Calculated properties

We ran DFT (r2SCAN) on hexagonal IrZr6P2 in P-62m and found that its real part of the dielectric function at 633 nm is -2.4 and its imaginary part of the dielectric function at 633 nm is 24. We ran DFT (r2SCAN) on Pd5AuGe in P4/mmm and found that its real part of the dielectric function at 633 nm is -7.4 and its imaginary part of the dielectric function at 633 nm is 17. We ran DFT (r2SCAN) on rhombohedral Sn3In3Mg in R-3 and found that its real part of the dielectric function at 633 nm is -42 and its imaginary part of the dielectric function at 633 nm is 23. When tetragonal In6ZrMg in P4/mmm is calculated with DFT (r2SCAN), the real part of the dielectric function at 633 nm is -18 and the imaginary part of the dielectric function at 633 nm is 29. When tetragonal Mn2ScB2 in I4/mmm is calculated with DFT (r2SCAN), the real part of the dielectric function at 633 nm is 14 and the imaginary part of the dielectric function at 633 nm is 28. We ran DFT (r2SCAN) on tetragonal Ga3Ir4TiLa2 in P-4m2 and found that its real part of the dielectric function at 633 nm is 4.9 and its imaginary part of the dielectric function at 633 nm is 18. We ran DFT (r2SCAN) on orthorhombic Zn2Au8Si in Immm and found that its real part of the dielectric function at 633 nm is -15 and its imaginary part of the dielectric function at 633 nm is 14. When Zr3NbSb in C2/m is calculated with DFT (r2SCAN), the real part of the dielectric function at 633 nm is 0.52 and the imaginary part of the dielectric function at 633 nm is 27. We ran DFT (r2SCAN) on cubic ZnRuNiTa in F-43m and found that its real part of the dielectric function at 633 nm is 11 and its imaginary part of the dielectric function at 633 nm is 26. When tetragonal La4AsS3 in I4/mmm is calculated with r2SCAN+rVV10, the real part of the dielectric function at 633 nm is 0.78 and the imaginary part of the dielectric function at 633 nm is 1.7. We ran DFT (r2SCAN) on tetragonal In3Zn4AgLa2 in P-4m2 and found that its real part of the dielectric function at 633 nm is -2.5 and its imaginary part of the dielectric function at 633 nm is 22. We ran r2SCAN+rVV10 on tetragonal AgBa2S2I2 in I4/mmm and found that its real part of the dielectric function at 633 nm is 2.0 and its imaginary part of the dielectric function at 633 nm is 2.4. We ran r2SCAN+rVV10 on LaCu2Sb2O4Te2 in I4/mmm and found that its real part of the dielectric function at 633 nm is 3.8 and its imaginary part of the dielectric function at 633 nm is 5.7. When TiNi9Zn2 in P4/mmm is calculated with DFT (r2SCAN), the real part of the dielectric function at 633 nm is -16 and the imaginary part of the dielectric function at 633 nm is 27. We ran r2SCAN+rVV10 on tetragonal InFeO in P4/mmm and found that its real part of the dielectric function at 633 nm is -9.7 and its imaginary part of the dielectric function at 633 nm is 13. We ran DFT (r2SCAN) on tetragonal Ag8P in I4/mmm and found that its real part of the dielectric function at 633 nm is -14 and its imaginary part of the dielectric function at 633 nm is 13. When orthorhombic AuRhTi in Imm2 is calculated with DFT (r2SCAN), the real part of the dielectric function at 633 nm is 19 and the imaginary part of the dielectric function at 633 nm is 24. We ran DFT (r2SCAN) on hexagonal Cu2Rh3Sr in P6/mmm and found that its real part of the dielectric function at 633 nm is -14 and its imaginary part of the dielectric function at 633 nm is 24. When orthorhombic AgSc2Si3 in Fmmm is calculated with DFT (r2SCAN), the real part of the dielectric function at 633 nm is 3.5 and the imaginary part of the dielectric function at 633 nm is 22. When rhombohedral Zn4Pt2Ni in R-3m is calculated with DFT (r2SCAN), the real part of the dielectric function at 633 nm is -12 and the imaginary part of the dielectric function at 633 nm is 15. We ran DFT (r2SCAN) on Co2PtS4 in Fd-3m and found that its real part of the dielectric function at 633 nm is 5.6 and its imaginary part of the dielectric function at 633 nm is 20. We ran DFT (r2SCAN) on tetragonal Rh3VMg2 in P4/mmm and found that its real part of the dielectric function at 633 nm is -0.18 and its imaginary part of the dielectric function at 633 nm is 26. When monoclinic Tl4Mg2Na5 in P2/m is calculated with DFT (r2SCAN), the real part of the dielectric function at 633 nm is -9.8 and the imaginary part of the dielectric function at 633 nm is 9.9. When rhombohedral IrPt3S8 in R-3m is calculated with r2SCAN+rVV10, the real part of the dielectric function at 633 nm is 14 and the imaginary part of the dielectric function at 633 nm is 6.5.